Simulation summary

Crystal & Symmetry & Case & Theory & Result \\
\hline
VWTaRu & F$\bar{4}$3m & - & PET-OMAD-S (machine-learned potential) & lowest optical phonon at the zone centre (negative if imaginary) 169.4 cm⁻¹; mean linear thermal expansion coefficient at 300 K 6.525 10⁻⁶/K; mean Grüneisen parameter at 300 K 1.829; heat capacity at constant pressure at 300 K 94.84 J/(mol K); entropy at 298.15 K 125.36 J/(mol K) \\
MgYAg$_2$ & Fm$\bar{3}$m & - & DFT-r2SCAN & lowest optical phonon at the zone centre (negative if imaginary) 73.28 cm⁻¹; mean linear thermal expansion coefficient at 300 K 16.55 10⁻⁶/K; mean Grüneisen parameter at 300 K 1.840; heat capacity at constant pressure at 300 K 101.00 J/(mol K); entropy at 298.15 K 172.96 J/(mol K) \\
MgHg$_3$Te$_4$ & P$\bar{4}$3m & - & DFT-r2SCAN & lowest optical phonon at the zone centre (negative if imaginary) 14.92 cm⁻¹; mean linear thermal expansion coefficient at 300 K 6.220 10⁻⁶/K; mean Grüneisen parameter at 300 K 0.640; heat capacity at constant pressure at 300 K 194.80 J/(mol K); entropy at 298.15 K 401.12 J/(mol K) \\
CdAlPSe & R3m & - & DFT-r2SCAN & lowest optical phonon at the zone centre (negative if imaginary) 65.00 cm⁻¹; mean linear thermal expansion coefficient at 300 K 4.716 10⁻⁶/K; thermal expansion coefficient across the c axis at 300 K 4.573 10⁻⁶/K; thermal expansion coefficient along the c axis at 300 K 5.004 10⁻⁶/K; mean Grüneisen parameter at 300 K 0.627; heat capacity at constant pressure at 300 K 90.08 J/(mol K) \\
Ag$_2$CuIn & P4/mmm & - & DFT-r2SCAN & lowest optical phonon at the zone centre (negative if imaginary) 78.29 cm⁻¹; mean linear thermal expansion coefficient at 300 K 23.52 10⁻⁶/K; mean Grüneisen parameter at 300 K 2.868; heat capacity at constant pressure at 300 K 104.24 J/(mol K); entropy at 298.15 K 178.36 J/(mol K) \\
HfGeSe & P4/nmm & - & DFT-PBEsol & lowest optical phonon at the zone centre (negative if imaginary) 88.54 cm⁻¹; mean linear thermal expansion coefficient at 300 K 9.415 10⁻⁶/K; thermal expansion coefficient across the c axis at 300 K 9.544 10⁻⁶/K; thermal expansion coefficient along the c axis at 300 K 9.158 10⁻⁶/K; mean Grüneisen parameter at 300 K 1.632; heat capacity at constant pressure at 300 K 71.88 J/(mol K) \\
Sc2GaN3 & Immm & - & DFT-PBEsol & lowest optical phonon at the zone centre (negative if imaginary) 93.68 cm⁻¹; mean linear thermal expansion coefficient at 300 K 11.02 10⁻⁶/K; mean Grüneisen parameter at 300 K 2.322; heat capacity at constant pressure at 300 K 119.28 J/(mol K); entropy at 298.15 K 109.68 J/(mol K) \\
Ba$_3$Sr$_3$As$_4$P$_2$ & P$\bar{6}$2m & - & DFT-r2SCAN & lowest optical phonon at the zone centre (negative if imaginary) 77.57 cm⁻¹; mean linear thermal expansion coefficient at 300 K 11.93 10⁻⁶/K; mean Grüneisen parameter at 300 K 1.194; heat capacity at constant pressure at 300 K 292.1 J/(mol K); entropy at 298.15 K 483.8 J/(mol K) \\
TiAu2Al & Fm-3m & - & PET-OMAD-S (machine-learned potential) & lowest optical phonon at the zone centre (negative if imaginary) 78.53 cm⁻¹; mean linear thermal expansion coefficient at 300 K 14.70 10⁻⁶/K; mean Grüneisen parameter at 300 K 2.581; heat capacity at constant pressure at 300 K 98.40 J/(mol K); entropy at 298.15 K 171.44 J/(mol K) \\
CdAlSbS & R3m & - & PET-OMAD-S (machine-learned potential) & lowest optical phonon at the zone centre (negative if imaginary) 44.51 cm⁻¹; mean linear thermal expansion coefficient at 300 K 7.002 10⁻⁶/K; thermal expansion coefficient across the c axis at 300 K 9.254 10⁻⁶/K; thermal expansion coefficient along the c axis at 300 K 2.499 10⁻⁶/K; mean Grüneisen parameter at 300 K 0.773; heat capacity at constant pressure at 300 K 92.08 J/(mol K) \\
CuSn$_2$ & Fm$\bar{3}$m & - & DFT-PBEsol & lowest optical phonon at the zone centre (negative if imaginary) 117.5 cm⁻¹; mean linear thermal expansion coefficient at 300 K 17.25 10⁻⁶/K; mean Grüneisen parameter at 300 K 2.046; heat capacity at constant pressure at 300 K 76.26 J/(mol K); entropy at 298.15 K 133.74 J/(mol K) \\
GaAl5N6 & P31m & - & DFT-r2SCAN & lowest optical phonon at the zone centre (negative if imaginary) 212.8 cm⁻¹; mean linear thermal expansion coefficient at 300 K 3.043 10⁻⁶/K; mean Grüneisen parameter at 300 K 0.796; heat capacity at constant pressure at 300 K 184.0 J/(mol K); entropy at 298.15 K 126.6 J/(mol K) \\
CuInSTe & I2$_1$2$_1$2$_1$ & - & DFT-PBEsol & lowest optical phonon at the zone centre (negative if imaginary) 56.29 cm⁻¹; mean linear thermal expansion coefficient at 300 K 7.078 10⁻⁶/K; mean Grüneisen parameter at 300 K 0.822; heat capacity at constant pressure at 300 K 95.04 J/(mol K); entropy at 298.15 K 155.68 J/(mol K) \\
Al$_{3}$GaInN$_{5}$ & Imm2 & - & PET-OMAD-S (machine-learned potential) & lowest optical phonon at the zone centre (negative if imaginary) 101.0 cm⁻¹; mean linear thermal expansion coefficient at 300 K 3.287 10⁻⁶/K; mean Grüneisen parameter at 300 K 0.722; heat capacity at constant pressure at 300 K 169.6 J/(mol K); entropy at 298.15 K 150.5 J/(mol K) \\
CuPb$_2$P$_3$ & Imm2 & - & PET-OMAD-S (machine-learned potential) & lowest optical phonon at the zone centre (negative if imaginary) 41.16 cm⁻¹; mean linear thermal expansion coefficient at 300 K 7.882 10⁻⁶/K; mean Grüneisen parameter at 300 K 0.899; heat capacity at constant pressure at 300 K 139.62 J/(mol K); entropy at 298.15 K 225.42 J/(mol K) \\
CuAg & Pmmn & - & DFT-PBEsol & lowest optical phonon at the zone centre (negative if imaginary) 76.03 cm⁻¹; mean linear thermal expansion coefficient at 300 K 17.18 10⁻⁶/K; mean Grüneisen parameter at 300 K 2.459; heat capacity at constant pressure at 300 K 50.28 J/(mol K); entropy at 298.15 K 76.78 J/(mol K) \\
CdInSbSe & R3m & - & DFT-PBEsol & lowest optical phonon at the zone centre (negative if imaginary) 32.41 cm⁻¹; mean linear thermal expansion coefficient at 300 K 6.386 10⁻⁶/K; mean Grüneisen parameter at 300 K 0.686; heat capacity at constant pressure at 300 K 97.00 J/(mol K); entropy at 298.15 K 175.60 J/(mol K) \\
CaMg$_2$Sb$_2$ & P$\bar{3}$m1 & pressurized to 6 GPa & PET-OMAD-S (machine-learned potential) & lowest optical phonon at the zone centre (negative if imaginary) 90.47 cm⁻¹; mean linear thermal expansion coefficient at 300 K 10.44 10⁻⁶/K; thermal expansion coefficient across the c axis at 300 K 4.854 10⁻⁶/K; thermal expansion coefficient along the c axis at 300 K 21.61 10⁻⁶/K; mean Grüneisen parameter at 300 K 1.275; heat capacity at constant pressure at 300 K 117.40 J/(mol K) \\
Al$_2$Se$_5$ & I4/m & - & DFT-r2SCAN & lowest optical phonon at the zone centre (negative if imaginary) 94.65 cm⁻¹; mean linear thermal expansion coefficient at 300 K 14.08 10⁻⁶/K; thermal expansion coefficient across the c axis at 300 K 17.39 10⁻⁶/K; thermal expansion coefficient along the c axis at 300 K 7.474 10⁻⁶/K; mean Grüneisen parameter at 300 K 0.607; heat capacity at constant pressure at 300 K 161.77 J/(mol K) \\
Ba2AgP & R-3m & - & DFT-PBEsol & lowest optical phonon at the zone centre (negative if imaginary) 57.21 cm⁻¹; mean linear thermal expansion coefficient at 300 K 14.99 10⁻⁶/K; mean Grüneisen parameter at 300 K 0.974; heat capacity at constant pressure at 300 K 98.72 J/(mol K); entropy at 298.15 K 196.60 J/(mol K) \\
Ni$_2$CuIn & P4/mmm & - & DFT-PBEsol & lowest optical phonon at the zone centre (negative if imaginary) 125.4 cm⁻¹; mean linear thermal expansion coefficient at 300 K 13.48 10⁻⁶/K; mean Grüneisen parameter at 300 K 2.146; heat capacity at constant pressure at 300 K 97.84 J/(mol K); entropy at 298.15 K 132.60 J/(mol K) \\
AgAl$_3$As$_2$Se$_2$ & P$\bar{4}$m2 & - & PET-OMAD-S (machine-learned potential) & lowest optical phonon at the zone centre (negative if imaginary) 45.59 cm⁻¹; mean linear thermal expansion coefficient at 300 K 4.986 10⁻⁶/K; mean Grüneisen parameter at 300 K 0.592; heat capacity at constant pressure at 300 K 181.92 J/(mol K); entropy at 298.15 K 262.72 J/(mol K) \\
D03 Mg$_3$Y & Fm$\bar{3}$m & - & DFT-PBEsol & lowest optical phonon at the zone centre (negative if imaginary) 175.2 cm⁻¹; mean linear thermal expansion coefficient at 300 K 17.90 10⁻⁶/K; mean Grüneisen parameter at 300 K 1.387; heat capacity at constant pressure at 300 K 97.20 J/(mol K); entropy at 298.15 K 132.84 J/(mol K) \\
TiSi$_3$O$_8$ & Pmmm & - & DFT-r2SCAN & lowest optical phonon at the zone centre (negative if imaginary) 164.1 cm⁻¹; mean linear thermal expansion coefficient at 300 K 4.685 10⁻⁶/K; mean Grüneisen parameter at 300 K 1.307; heat capacity at constant pressure at 300 K 183.2 J/(mol K); entropy at 298.15 K 122.8 J/(mol K) \\